Simulation summary

SrYbZn2O2S2 (P3m1) | r²SCAN | colour CIELAB (L*) 44 | colour CIELAB (a*) 9 | colour CIELAB (b*) -1 | colour CIELAB (C*) 9